Computed values

At the r2SCAN+U+rVV10 and HSE06 level, NH4FeBr3 (P1) shows an electronic contribution to the dielectric constant of 3.30, a vibrational part of the static dielectric constant of 5.18, a refr. index of 1.82, an optical anisotropy Δn of 0.074, a R (below Eg) of 0.084 and an αel of 15.3 Å³ per formula unit. According to HSE06, hole transport in BaErCuS3 (Cmcm) has a Seebeck coefficient at 600 K and a carrier concentration of 1e+18 cm⁻³ of 634 μV K⁻¹, a Seebeck coefficient at 600 K and a carrier concentration of 1e+19 cm⁻³ of 437 μV K⁻¹, a Seebeck coefficient at 600 K and a carrier concentration of 1e+20 cm⁻³ of 252 μV K⁻¹ and a Seebeck coefficient at 600 K and a carrier concentration of 1e+21 cm⁻³ of 105 μV K⁻¹.